Calculated properties

According to r2SCAN meta-GGA, ErNbAl4 (space group F-43m) (remark: another spin order may be lower) has a total spin moment of 3.00 μB per formula unit.
At the DFT (PBEsol) level, Pt2MnGa (space group Fm-3m) (remark: another spin order may be lower) shows a net magnetic moment of 4.06 μB per formula unit.
According to DFT (PBE), Zr4GeTe2 (space group I4/mcm) has a total spin moment per formula unit of 0.00 μB.
At the LDA (VWN) level, Mo3ReS8 (space group P-6m2) shows a total magnetic moment of 0.00 μB per formula unit.